vdW-DF2 run on VTi₂C₂Si (space group No. 156) finished: unit-cell volume (12 atoms) = 146.2 Å³, volume per atom = 12.19 Å³
HISS run on ordered Zr₁.₅Ti₁.₅Ir (space group No. 155) finished: unit-cell volume (hexagonal axes) = 423.9 Å³, number of atoms in the cell = 24
r2SCAN run on MoNb₂O₈ (space group No. 1) finished: unit-cell volume (Z = 1) = 154.9 Å³
PBE run on tungsten trioxide (space group No. 204) finished: unit-cell volume = 111.7 Å³, number of formula units Z = 2, volume per atom = 13.96 Å³